Computed values

## VMo7 (#123)
PET-OMat-S (machine-learned potential) results
conventional cell volume (8 atoms): 123.8 Å³

## SrO2 (#136)
HSE06 hybrid DFT results
conventional cell volume: 91.42 Å³
number of atoms in the cell: 6

## HfZrN2 (P-6m2)
SevenNet-l3i5 (machine-learned potential) results
conventional cell volume: 47.89 Å³
number of formula units Z: 1

## Sb3As5Te6 (#6)
r2SCAN meta-GGA results
conventional cell volume: 411.3 Å³
number of atoms in the cell: 14
volume per atom: 29.38 Å³

## Sc2AsPS8 (#1)
rVV10 results
conventional cell volume: 272.2 Å³
number of atoms in the cell: 12
volume per atom: 22.68 Å³

## ordered Ga0.2Al0.8P0.4As0.6 (#160)
SevenNet-l3i5 (machine-learned potential) results
conventional cell volume (hexagonal axes, 30 atoms): 671.1 Å³
volume per atom: 22.37 Å³

## cubic SrF2 (#225)
SCAN results
conventional cell volume (Z = 4): 190.9 Å³

## HfPd (#63)
DFT (PBEsol) results
conventional cell volume: 144.6 Å³
number of formula units Z: 4

## Ho2CrO5 (#62)
r2SCAN+U results
conventional cell volume (Z = 4): 411.8 Å³

## CuAlS2 (#156)
HSE06 hybrid DFT results
conventional cell volume: 66.36 Å³
number of atoms in the cell: 4

## Ta2H (P23)
r2SCAN meta-GGA results
conventional cell volume (12 atoms): 155.6 Å³
volume per atom: 12.97 Å³

## Ag8Zn4Bi (I4/mmm)
r2SCAN meta-GGA results
conventional cell volume (26 atoms): 454.0 Å³
volume per atom: 17.46 Å³

## Cr2ZnN (P63/mmc)
optB88-vdW results
conventional cell volume: 85.34 Å³
number of atoms in the cell: 8

## KBi2SbO6 (#146)
r2SCAN meta-GGA results
conventional cell volume (hexagonal axes): 472.5 Å³
number of formula units Z: 3

## PdGe3P2 (#1)
r2SCAN meta-GGA results
conventional cell volume: 224.3 Å³
number of formula units Z: 2

## ordered In0.5Ga0.5PO4 (#5)
DFT (PBEsol) results
conventional cell volume: 359.7 Å³
number of atoms in the cell: 24

## LaAlO3 (#156)
DFT-LDA results
conventional cell volume (Z = 1): 63.24 Å³
volume per atom: 12.65 Å³

## Zr4Cu (#139)
HSE06 hybrid DFT results
conventional cell volume (Z = 2): 209.2 Å³

## Ga6P3Sb2As (C2)
PET-OMAD-S (machine-learned potential) results
conventional cell volume (Z = 2): 554.0 Å³
volume per atom: 23.08 Å³

## cubic K2SnCl6 (Fm-3m)
MACE-MPA-0 (machine-learned potential) results
conventional cell volume: 1064 Å³
number of formula units Z: 4
volume per atom: 29.57 Å³

## arsenopyrite-type FeSbS
r2SCAN meta-GGA results
conventional cell volume: 197.4 Å³
number of atoms in the cell: 12

## HgZn31O16Se16 (#5)
r2SCANh results
conventional cell volume: 2115 Å³
number of formula units Z: 2

## Si3As2P (#38)
r2SCAN meta-GGA results
conventional cell volume: 601.9 Å³
number of formula units Z: 4

## MoCo5 (#65)
r2SCAN meta-GGA results
conventional cell volume (12 atoms): 136.2 Å³